Simulation summary

* LiAgGe2 (space group P-6m2): WC volume of the conventional unit cell (Z = 1) 126.4 Å³
* AlGaSb2 (space group P4/mmm): PBEsol unit cell volume 92.31 Å³, number of formula units Z 1, volume per atom 23.08 Å³
* Ca4CdTe5 (space group R-3m): r²SCAN+rVV10 unit cell volume (hexagonal axes, Z = 3) 933.9 Å³
* CaMo2As2 (space group I4/mmm): vdW-DF unit-cell volume 212.4 Å³, number of atoms in the cell 10, volume per atom 21.24 Å³
* RbY2TlSe4 (space group P-6m2): SG4 unit-cell volume 228.8 Å³, number of atoms in the cell 8
* Ca2Ni4B4ON (space group Cmmm): PBEsol volume of the conventional unit cell 247.1 Å³, number of atoms in the cell 24, volume per atom 10.30 Å³
* LaNbO4 (space group P2/c): r²SCAN unit cell volume (Z = 2) 165.5 Å³
* Hf3CoGa3 (space group C2/m): r²SCAN conventional cell volume (28 atoms) 479.9 Å³
* Cu2SnSiS4 (space group P31): HSE06 volume of the unit cell 489.1 Å³, number of formula units Z 3
* GdCu8Mg3VSi3Te4Se12 (space group Pm): r²SCAN unit cell volume 748.8 Å³, number of atoms in the cell 32
* Pt2CuAu (space group Fm-3m): PET-MAD-S 1.6 (machine-learned potential) cell volume V 243.8 Å³, number of formula units Z 4
* Pd5Pt6Al (space group Cmmm): r²SCAN cell volume 358.1 Å³, number of atoms in the cell 24, volume per atom 14.92 Å³
* SbB7N8 (space group Imm2): GFN1-xTB (tight binding) unit cell volume (Z = 2) 334.9 Å³
* GeAs (space group C2/c): r²SCANh unit cell volume (Z = 48) 2508 Å³
* AlGeTe (space group R-3m): vdW-DF3-opt2 unit cell volume (hexagonal axes, 18 atoms) 508.5 Å³
* Co3PtO6 (space group R3): r²SCAN+U volume of the unit cell (hexagonal axes, 30 atoms) 298.2 Å³